DFT results

[r2SCAN meta-GGA] CeCo4B (P6/mmm): total magnetic moment = 3.2 μB/formula unit
[HSEsol] Sn₂CsCl₅ (I4/mcm, No. 140): net moment per formula unit = 0.00 μB
[r2SCAN meta-GGA] Bi2CdSe3Br2 (C2/m): total spin moment = 0.00 μB/formula unit
[r2SCAN+rVV10] Pb2GeO4 (P42/mbc): total spin moment per formula unit = 0.00 μB
[rev-vdW-DF2] TiSBr (Pmmn, No. 59): magnetic moment per formula unit = 0.00 μB
[r2SCAN meta-GGA] CoRe₅Zr₃ (R-3, No. 148): magnetic moment = 0.00 μB per formula unit
[HSE12] FeMnNi₂ (P4/mmm, No. 123): total magnetic moment = 8.37 μB/formula unit
[HSE06 hybrid DFT] PbSnNi₂O₆ (R3, No. 146) (remark: other calculations of this phase find no net moment): total spin moment per formula unit = 4.0 μB
[DFT (PBEsol)] L12 Pd₃Fe: magnetic moment = 4.31 μB/formula unit
[DFT (PBEsol)] Cu3AgP8 (P21): net magnetic moment = 0.00 μB/formula unit
[r2SCAN+rVV10] AgBiOI2 (P21/m): magnetic moment per formula unit = 0.00 μB
[HSE06 hybrid DFT] Co₂PdRu₂Mn (P4mm, No. 99) (remark: not the ground state): total magnetic moment per formula unit = 11.52 Bohr magnetons
[r2SCAN meta-GGA] Pt₂LiH₆ (Fm-3m, No. 225): net moment per formula unit = 0.00 μB
[DFT (PBE)] SnTa2O6 (C2/c): magnetic moment = 0.00 μB per formula unit
[r2SCAN meta-GGA] GeNb₅WSeS₆ (Pm, No. 6): magnetic moment per formula unit = 0.00 μB
[r2SCAN meta-GGA] Pd₃La₄O₁₀ (C2/m, No. 12): total spin moment = 1.03 μB per formula unit